DFT results

TeO2 (P3221, #154)
functional: r²SCAN
unit cell volume (9 atoms): 167.7 Å³

TiMoGe2Si2 (F222, #22)
functional: PET-MAD-S 1.6 (machine-learned potential)
unit cell volume: 344.7 Å³
number of formula units Z: 4

LiCaCoO6H6 (R3, #146)
functional: r²SCAN+rVV10
conventional cell volume (hexagonal axes, 45 atoms): 359.6 Å³

CoPt2W (Cmmm, #65)
functional: EAM (force field)
cell volume V: 117.1 Å³
number of formula units Z: 2

In4GeS8 (F-43m)
functional: r²SCAN+rVV10
conventional cell volume (Z = 4): 1168 Å³

CrSrF4 (I4/mcm, #140)
functional: r²SCAN
volume of the conventional unit cell: 351.6 Å³
number of atoms in the cell: 24

ZnRh2Ti (Pmmm, #47)
functional: r²SCAN-L
unit cell volume (4 atoms): 56.79 Å³

SnFe5 (P-3m1, #164)
functional: PBEsol
cell volume V: 74.58 Å³
number of formula units Z: 1

MoReTaP3 (P-6, #174)
functional: PET-OMAD-S (machine-learned potential)
cell volume (Z = 1): 86.31 Å³

Zn2BeSe3 (Imm2, #44)
functional: PBEsol
cell volume V (Z = 2): 245.2 Å³

ReNb5 (P4/mmm, #123)
functional: r²SCAN+rVV10
unit cell volume: 103.3 Å³
number of formula units Z: 1

Ga3Cu2La2 (C2/m, #12)
functional: r²SCAN
unit-cell volume (Z = 2): 284.5 Å³

Lu4CoSn8 (Pmm2)
functional: r²SCAN
volume of the conventional unit cell: 310.7 Å³
number of atoms in the cell: 13

MoTl7P8O16F16 (C2/m, #12)
functional: r²SCAN+rVV10
cell volume (Z = 2): 1552 Å³
volume per atom: 16.17 Å³

CdCs2GeO4 (I-4, #82)
functional: r²SCAN
volume of the conventional unit cell (Z = 2): 314.9 Å³

InCuSiS4 (I-4, #82)
functional: optB88-vdW
cell volume V: 309.6 Å³
number of atoms in the cell: 14

BiSb5Te6 (P3m1)
functional: MACE-MPA-0+D3(BJ) (machine-learned potential)
unit-cell volume: 380.8 Å³
number of atoms in the cell: 12

CdBeS2 (Pna21)
functional: r²SCAN+rVV10
unit-cell volume (Z = 4): 302.4 Å³
volume per atom: 18.90 Å³

niningerite (MgS)
functional: PBEsol
unit cell volume (8 atoms): 138.8 Å³

CoCu2SbO5 (C2/c, #15)
functional: r²SCAN+U+rVV10
unit cell volume: 875.5 Å³
number of atoms in the cell: 72

2H-GaAgO2
functional: LDA
unit cell volume: 93.61 Å³
number of atoms in the cell: 8

Al2CaPo4 (I422, #97)
functional: PET-MAD-S 1.6 (machine-learned potential)
conventional cell volume (Z = 2): 483.4 Å³
volume per atom: 34.53 Å³

Sb3SBr7 (Cm, #8)
functional: r²SCAN+rVV10
unit cell volume: 718.3 Å³
number of formula units Z: 2
volume per atom: 32.65 Å³

scheelite VScO4
functional: r²SCAN
unit cell volume (Z = 4): 251.6 Å³

BaSi2 (P4332, #212)
functional: MACE-MPA-0 (machine-learned potential)
cell volume V: 304.1 Å³
number of atoms in the cell: 12

CoB (Cmcm)
functional: HSE06
unit cell volume: 59.99 Å³
number of atoms in the cell: 8

WO2 (C2/c, #15)
functional: r²SCAN+D3(BJ)
unit cell volume (12 atoms): 132.0 Å³

CdTi2 (I4/mmm, #139)
functional: BEEF-vdW
cell volume: 111.7 Å³
number of formula units Z: 2

V8Ge5C4 (P-6m2, #187)
functional: r²SCAN
volume of the conventional unit cell: 206.4 Å³
number of atoms in the cell: 17

Al2B (P63/mmc, #194)
functional: HSE06+D3(BJ)
volume of the conventional unit cell: 88.65 Å³
number of formula units Z: 2

rutile-type ZrO2
functional: rigid-ion Morse (force field)
cell volume: 76.77 Å³
number of atoms in the cell: 6
volume per atom: 12.79 Å³

ZrCuKS3 (Cmcm, #63)
functional: r²SCAN+rVV10
conventional cell volume: 506.9 Å³
number of formula units Z: 4
volume per atom: 21.12 Å³